Calculated properties

[PET-MAD-S 1.6 (machine-learned potential)] Zn2SSe (space group R3m, No. 160): volume of the conventional unit cell (hexagonal axes) = 253.6 Å³, number of formula units Z = 3
[PBEsol] LiCu3Al4O8 (space group C2, No. 5): cell volume V = 360.2 Å³, number of atoms in the cell = 32